First-principles data

| formula | symmetry | theory | result |
|---|---|---|---|
| MoAu₂ | C2/c, #15 | r2SCAN+rVV10 | unit cell volume 197.4 Å³; number of atoms in the cell 12 |
| AlTeBr₃Cl₄ | P-3, #147 | r2SCAN+D4 | unit cell volume 567.7 Å³; number of formula units Z 2 |
| PdNiSi₂ | Pmn2₁, #31 | DFT (PBEsol) | unit cell volume 106.0 Å³; number of formula units Z 2 |
| BaSr₇Sn₁₆ | Pm, #6 | PET-OMat-S (machine-learned potential) | unit cell volume (24 atoms) 819.3 Å³ |
| Nb₄Co₃IrPb₄ | P-43m, #215 | DFT (PBEsol) | unit cell volume (12 atoms) 222.4 Å³; volume per atom 18.53 Å³ |
| InPbSb | P6₃mc, #186 | DFT (PBEsol) | unit cell volume 182.6 Å³; number of atoms in the cell 6 |
| AlGaSiO₅ | Cmc2₁, #36 | MACE-MPA-0 (machine-learned potential) | unit cell volume (Z = 4) 316.1 Å³; volume per atom 9.878 Å³ |
| LaFeNb₂O₇Br | P4/mmm, #123 | PET-OMat-S (machine-learned potential) | unit cell volume (12 atoms) 188.9 Å³ |
| Ta₄SnAs₅ | Pmm2, #25 | r2SCAN+rVV10 | unit cell volume 184.3 Å³; number of atoms in the cell 10 |
| WGe₂SiO₈ | Immm, #71 | DFT (PBE) | unit cell volume 238.5 Å³; number of formula units Z 2 |
| YIn₂N₃ | P-3m1, #164 | r2SCAN+rVV10 | unit cell volume 79.02 Å³; number of formula units Z 1; volume per atom 13.17 Å³ |
| Sr₂PbSnO | P4/mmm, #123 | r2SCAN meta-GGA | unit cell volume (5 atoms) 132.3 Å³ |
| Ru2PtGa3 | Cmmm | MACE-MPA-0 (machine-learned potential) | unit cell volume 170.2 Å³; number of formula units Z 2 |
| SiGe | Imm2, #44 | PET-OMat-S (machine-learned potential) | unit cell volume 263.3 Å³; number of atoms in the cell 12 |
| La8AgAu2 | C2/m | r2SCAN meta-GGA | unit cell volume 697.8 Å³; number of atoms in the cell 22; volume per atom 31.72 Å³ |
| YCo₃ | Cmcm, #63 | r2SCAN meta-GGA | unit cell volume (Z = 12) 705.1 Å³ |
| CsRbPb2Br6 | P4/mmm | DFT (PBEsol) | unit cell volume (10 atoms) 402.8 Å³; volume per atom 40.28 Å³ |
| Ti2CN | P63/mmc | r2SCAN meta-GGA | unit cell volume 79.84 Å³; number of atoms in the cell 8; volume per atom 9.980 Å³ |
| PbMgGe₂Cl₁₄ | P-31c, #163 | vdW-DF-cx | unit cell volume 1107 Å³; number of atoms in the cell 36 |
| CsNa2CuS2 | I4/mmm | optB86b-vdW | unit cell volume 331.5 Å³; number of atoms in the cell 12 |
| AlIn₃Te₄ | Pm-3m, #221 | DFT-LDA | unit cell volume (8 atoms) 219.1 Å³ |
| zinc-blende CdS | F-43m | DFT (PBEsol) | unit cell volume 198.4 Å³; number of atoms in the cell 8 |
| SrCa₃Si₂ | Pmc2₁, #26 | DFT (PBEsol) | unit cell volume 337.4 Å³; number of formula units Z 2 |
| Ba₄YSbSe₈ | Cmmm, #65 | DFT (PBEsol) | unit cell volume (Z = 2) 893.0 Å³; volume per atom 31.89 Å³ |
| NaAgH₂S₂ | Pm, #6 | DFT (PBEsol) | unit cell volume 103.0 Å³; number of formula units Z 1 |
| CrFe₂GaN | C2/m, #12 | r2SCAN meta-GGA | unit cell volume (10 atoms) 116.1 Å³; volume per atom 11.61 Å³ |
| eulytine (bismuth orthosilicate) | - | r2SCAN+D4 | unit cell volume (76 atoms) 1081 Å³ |
| Sr2CdO2ClBr | I4mm | DFT (PBEsol) | unit cell volume 283.6 Å³; number of formula units Z 2 |
| HfPd2Ga | Fm-3m | DFT-LDA | unit cell volume 248.0 Å³; number of formula units Z 4; volume per atom 15.50 Å³ |
| ReCoBe | Imma, #74 | r2SCAN meta-GGA | unit cell volume 126.8 Å³; number of atoms in the cell 12 |
| AgCd₂GaS₄ | P2, #3 | r2SCAN meta-GGA | unit cell volume (Z = 2) 374.7 Å³ |
| orthorhombic dicalcium germanide | - | r2SCAN meta-GGA | unit cell volume (Z = 4) 333.2 Å³ |